Computed values

compound; space group; functional; result
BiCmO3; C2/m; r2SCAN; "conventional cell volume 313.8 Å³; number of atoms in the cell 20"
In2TeSe; R3m; PBE+D3(BJ); "conventional cell volume (hexagonal axes) 387.0 Å³; number of formula units Z 3"
lanthanum telluride (LaTe3); Cmcm, orthorhombic; r²SCANh; conventional cell volume (16 atoms) 531.4 Å³
TbNiIn; P-62m; r2SCAN; conventional cell volume (Z = 3) 180.0 Å³
calcium chloride (CaCl2); P42/mnm, tetragonal; LDA; "conventional cell volume 158.0 Å³; number of formula units Z 2"
GaBSb2; P-4m2, tetragonal; PBEsol; "conventional cell volume (Z = 1) 93.42 Å³; volume per atom 23.35 Å³"
RuNi intermetallic; R-3m, rhombohedral; PBE; "conventional cell volume (hexagonal axes) 74.98 Å³; number of formula units Z 3"
barium strontium niobium oxide (BaSr7Nb16O32); Cm, monoclinic; r²SCANh; "conventional cell volume 1504 Å³; number of formula units Z 2"
PdPb2; I4/mcm; PBEsol; "conventional cell volume 274.8 Å³; number of formula units Z 4"
Ti2Bi intermetallic; I4/mmm, tetragonal; r²SCAN+rVV10; "conventional cell volume 245.0 Å³; number of formula units Z 4"
GeTiO4; Cmmm, orthorhombic; PBE; "conventional cell volume 123.2 Å³; number of atoms in the cell 12; volume per atom 10.27 Å³"
Al3BP4; P-4m2, tetragonal; GFN1-xTB (tight binding); conventional cell volume (8 atoms) 152.2 Å³